Simulation summary

Mn$_{2}$Au$_{3}$Al (Cmmm); DFT (r2SCAN); first-neighbor distance r(Au–Al) 2.71 angstrom; first-neighbor distance r(Mn–Au) 2.76 angstrom
Ti$_{5}$Fe$_{4}$Zn (P4/mmm); DFT (r2SCAN); first-neighbor distance r(Ti–Fe) 2.54 angstrom; first-neighbor distance r(Ti–Zn) 2.72 angstrom
maximum microcline (KAlSi$_{3}$O$_{8}$); DFT (r2SCAN); first-neighbor distance r(Si–O) 1.59 angstrom; first-neighbor distance r(Al–O) 1.74 angstrom; first-neighbor distance r(K–O) 2.71 angstrom
Ba$_{6}$SrIn$_{2}$ (C2/m); DFT (r2SCAN); first-neighbor distance r(Ba–In) 3.56 angstrom; first-neighbor distance r(Sr–In) 3.66 angstrom
U(PO$_{4}$)F (Pnma); r²SCAN+U; first-neighbor distance r(P–O) 1.52 angstrom; first-neighbor distance r(U–O) 2.25 angstrom; first-neighbor distance r(U–F) 2.27 angstrom
Hf$_{3}$CoGa$_{3}$Ge$_{2}$ (P$\bar{6}$2m); DFT (r2SCAN); first-neighbor distance r(Co–Ga) 2.48 angstrom; first-neighbor distance r(Hf–Co) 2.59 angstrom; first-neighbor distance r(Ga–Ge) 2.62 angstrom
Pr$_{5}$C$_{2}$Br$_{9}$ (P2$_{1}$/c); r²SCAN+rVV10; nearest-neighbour C–C distance 1.44 angstrom; first-neighbor distance r(Pr–C) 2.33 angstrom; first-neighbor distance r(Pr–Br) 2.96 angstrom
Ac$_{2}$Fe$_{2}$Ge$_{2}$C (C2/m); DFT (r2SCAN); first-neighbor distance r(Fe–C) 1.83 angstrom; first-neighbor distance r(Fe–Ge) 2.43 angstrom; first-neighbor distance r(Ac–C) 2.85 angstrom
CuRhSe2 (R-3m); DFT (r2SCAN); first-neighbor distance r(Cu–Se) 2.26 angstrom; first-neighbor distance r(Rh–Se) 2.49 angstrom
SrPb2SnBr8 (P2/m); r²SCAN+rVV10; first-neighbor distance r(Sn–Br) 2.96 angstrom; first-neighbor distance r(Pb–Br) 3.02 angstrom; first-neighbor distance r(Sr–Br) 3.04 angstrom
Li2Pb2CuB4O10 (C2/c); DFT (r2SCAN); first-neighbor distance r(B–O) 1.34 angstrom; first-neighbor distance r(Li–O) 1.87 angstrom; first-neighbor distance r(Cu–O) 1.93 angstrom; first-neighbor distance r(Pb–O) 2.23 angstrom
ZrTaPd14 (P4/mmm); DFT (r2SCAN); first-neighbor distance r(Ta–Pd) 2.74 angstrom; nearest-neighbour Pd–Pd distance 2.76 angstrom; first-neighbor distance r(Zr–Pd) 2.77 angstrom